* Sr$_3$P$_2$ (strontium phosphide) (P$\bar{3}$m1): r2SCANh calculated least direct gap 2.41 eV, density 3.42 g/cm³ [measured: Sr3P2 (phase not stated): density 2.68 g/cm³]
* CuK$_2$NbSe$_4$ (Fddd): r2SCANh calculated least direct gap 2.67 eV
* Ca$_2$HgO$_6$W (P2$_1$/c): r²SCAN calculated least direct gap 2.39 eV
* SrHgTe2 (R3m): r2SCAN+rVV10 calculated least direct gap 0.37 eV
* Na2Sr2PbO5 (P-1): HSE calculated least direct gap 2.93 eV
* ordered Na$_{1.75}$Li$_{0.25}$O (P$\bar{4}$3m): HSE calculated least direct gap 3.73 eV
* Ba$_2$Cl$_6$Mg (Fm$\bar{3}$m): r2SCAN+rVV10 calculated least direct gap 4.75 eV
* BaLi$_2$Na$_2$Te$_3$ (P4mm): HSEsol calculated least direct gap 2.23 eV, density 4.20 g/cm³, energy above competing phases 88 meV/atom
* B$_2$Na$_2$O$_9$V$_2$ (P$\bar{3}$): r²SCAN calculated least direct gap 3.10 eV
* TcO(SO4)·H2O (Cc): r²SCAN calculated least direct gap 0.99 eV
* Cs2Si2S5 (C2/c): HSEsol calculated least direct gap 4.32 eV, density 2.85 g/cm³, energy above competing phases -49 meV/atom
* Ca2SnS4 (Pnma): HSE calculated least direct gap 3.44 eV